rhombohedral Al4ZnAs4Se [R3m] by HSE06, with r2SCAN's spin-orbit correction => theoretical absorber band gap in the cell 2.04 eV